DFT results

Rb$_2$AgZrOF$_5$ [No. 107] | r²SCAN | unit cell volume (20 atoms) 359.9 Å³ | volume per atom 18.00 Å³